Computed values

[DFT (PBEsol)] CdSbO2Cl (P21/m): bulk modulus B = 56 GPa
[DFT (r2SCAN)] FeIr3 (Pmmm): bulk modulus B = 306 GPa
[DFT (r2SCAN)] Gd6FeBi2 (P-62m): bulk modulus B = 56 GPa
[r²SCAN+rVV10] SrY2Se4 (Pnma): bulk modulus B = 56 GPa
[r²SCAN+rVV10] Rb2CaYbBi2 (P-4m2): bulk modulus B = 19 GPa
[BEEF-vdW] Mo2N (I41/amd): bulk modulus B = 292 GPa; vs measured: Mo2N (phase not stated): bulk modulus = 301 GPa
[DFT (r2SCAN)] BaCaMnS3 (Pnma): bulk modulus B = 50 GPa
[DFT (r2SCAN)] CsSc6Ir5PtAl2Te2 (P-4m2): bulk modulus B = 66 GPa
[revPBE+D3] skutterudite RhSb3: bulk modulus B = 102 GPa; vs measured: bulk modulus = 95 GPa (skutterudite, powder, 298 K, Birch fit below 10 GPa, B0' fixed at 6, high-pressure XRD)
[r²SCAN+rVV10] Tm13In2 (C2/m): bulk modulus B = 50 GPa
[r²SCAN+rVV10] BaCaAs (I4/mmm): bulk modulus B = 35 GPa
[DFT (r2SCAN)] UBC (Cmcm): bulk modulus B = 187 GPa
[PET-MAD-S 1.6 (machine-learned potential)] Ti2VMoC4 (P2/m): bulk modulus B = 251 GPa
[DFT (r2SCAN)] Pt5Zn4Ga (P4/mmm): bulk modulus B = 197 GPa
[r²SCAN+rVV10] HfZrCl8 (I-4m2): bulk modulus B = 55 GPa
[r²SCAN+rVV10] Cu4GaTe5 (R3m): bulk modulus B = 61 GPa
[DFT (r2SCAN)] SrZrSi2O7 (P21/c): bulk modulus B = 108 GPa
[DFT (r2SCAN)] LiLuRhSb (F-43m), on the lattice of LiScRhSb: bulk modulus B = 143 GPa
[DFT (r2SCAN)] Ba5Pt2O9(O2) (C2/c): bulk modulus B = 90 GPa
[DFT (r2SCAN)] TlAlSiO4 (Pnma): bulk modulus B = 64 GPa
[DFT (r2SCAN)] NdAlO3 (R-3c): bulk modulus B = 207 GPa
[DFT (r2SCAN)] LaYCo (Cm): bulk modulus B = 38 GPa
[HSE06+D3(BJ)] C14H8Se2 (P21/c): bulk modulus B = 10 GPa
[DFT (r2SCAN)] HfIr3B (Pm-3m): bulk modulus B = 281 GPa
[DFT (r2SCAN)] Sr2PdCuAl4 (Amm2): bulk modulus B = 55 GPa
[hybrid DFT (HSE06)] HfTiNi8 (P4/m): bulk modulus B = 195 GPa
[r²SCAN+rVV10] C10H5IO3 (P-1): bulk modulus B = 15 GPa
[DFT (r2SCAN)] MnFeB2 (Pmc21): bulk modulus B = 192 GPa
[DFT (r2SCAN)] BaMgZn2Si2 (P-3m1): bulk modulus B = 58 GPa
[DFT (r2SCAN)] La3Au4 (R-3): bulk modulus B = 75 GPa
[DFT (r2SCAN)] MnAuTe4 (P21/c): bulk modulus B = 43 GPa
[r²SCAN+rVV10] Pd2AuBi4 (R-3m): bulk modulus B = 90 GPa